{"formula": "Cs4Na3CeF12", "sg": "Im-3m", "xc": "DFT-r2SCAN", "energy above hull [meV/atom]": 61, "cohesive energy [eV/atom]": 4.08, "states at Fermi level [per eV per atom]": 0.60, "unenhanced Sommerfeld coefficient [mJ/(mol K²)]": 28.4, "density [g/cm³]": 4.31}
{"formula": "L10 ZnNi", "xc": "DFT-r2SCAN", "energy above hull [meV/atom]": 11, "cohesive energy [eV/atom]": 3.31, "states at Fermi level [per eV per atom]": 0.45, "unenhanced Sommerfeld coefficient [mJ/(mol K²)]": 2.10, "density [g/cm³]": 8.91}
{"formula": "Pd2Ni2Ti3As4", "sg": "Pm, no. 6", "xc": "DFT-r2SCAN", "energy above hull [meV/atom]": 0.0, "cohesive energy [eV/atom]": 4.67, "states at Fermi level [per eV per atom]": 0.19, "unenhanced Sommerfeld coefficient [mJ/(mol K²)]": 5.0, "density [g/cm³]": 7.48}
{"formula": "Ga2IrY", "sg": "Cmcm, no. 63", "xc": "DFT-r2SCAN", "energy above hull [meV/atom]": 18, "cohesive energy [eV/atom]": 5.06, "states at Fermi level [per eV per atom]": 0.60, "unenhanced Sommerfeld coefficient [mJ/(mol K²)]": 5.64, "density [g/cm³]": 9.56, "formation energy with spin-orbit coupling [eV/atom]": -0.831}
{"formula": "BeTa2", "sg": "I4/mcm, no. 140", "xc": "DFT-r2SCAN", "energy above hull [meV/atom]": 0.0, "cohesive energy [eV/atom]": 6.76, "states at Fermi level [per eV per atom]": 0.58, "unenhanced Sommerfeld coefficient [mJ/(mol K²)]": 4.11, "density [g/cm³]": 13.92, "formation energy with spin-orbit coupling [eV/atom]": -0.192}
{"formula": "Bi3Pd12La", "sg": "P4/mmm, no. 123", "xc": "DFT-r2SCAN", "energy above hull [meV/atom]": 33, "cohesive energy [eV/atom]": 4.11, "states at Fermi level [per eV per atom]": 0.45, "unenhanced Sommerfeld coefficient [mJ/(mol K²)]": 16.8, "density [g/cm³]": 12.07, "formation energy with spin-orbit coupling [eV/atom]": -0.321}
{"formula": "Ga3MgCa2", "sg": "Cm, no. 8", "xc": "DFT-r2SCAN", "energy above hull [meV/atom]": 28, "cohesive energy [eV/atom]": 2.87, "states at Fermi level [per eV per atom]": 0.30, "unenhanced Sommerfeld coefficient [mJ/(mol K²)]": 4.26, "density [g/cm³]": 3.85}
{"formula": "Bi2InZr4", "sg": "I-42d, no. 122", "xc": "DFT-r2SCAN", "energy above hull [meV/atom]": 80, "cohesive energy [eV/atom]": 4.63, "states at Fermi level [per eV per atom]": 0.79, "unenhanced Sommerfeld coefficient [mJ/(mol K²)]": 13.09, "density [g/cm³]": 8.84, "formation energy with spin-orbit coupling [eV/atom]": -0.362}